Within r2SCAN, CaO<sub>4</sub>RbTa (R-3) is found to have a volume of the conventional unit cell (hexagonal axes) of 850.1 Å³ and a number of atoms in the cell of 42.

Within r2SCAN, L12 GaPt<sub>3</sub> (Pm-3m) is found to have a volume of the conventional unit cell (Z = 1) of 59.68 Å³.

FeO (I-4m2) was studied in r2SCAN+U, where its cell volume equals 49.36 Å³ and its number of formula units Z equals 2.

Within PBE, Au<sub>2</sub>BaGe<sub>2</sub> (I4/mmm) is found to have a conventional cell volume (Z = 2) of 234.8 Å³.